First-principles data

formula	symmetry	experiment	functional	G_iso [GPa]	tensile modulus (isotropic) [GPa]	effective isotropic Poisson ratio	C11 [GPa]	C12 [GPa]	C13 [GPa]
LiCrGe2O6	P21/c	-	BEEF-vdW	54.6	137	0.253	175	76.3	61.7
chromite (FeCr2O4)	-	shear modulus 104.9 GPa (chromite, spinel, single crystal, 298 K), C11 322.5 GPa (chromite, single crystal, 298 K), C12 144 GPa (chromite, spinel, single crystal, 298 K)	optB86b-vdW	58.6	159	0.358	247	158	158